DFT results

## rhombohedral BiSSbSe2 (space group R3m)
DFT-LDA results
remark: doubtful: it includes the strain energy of another functional's geometry
excess enthalpy over a mechanical mixture of R3m BiSbS3 and R3m BiSbSe3: 14.28 meV/atom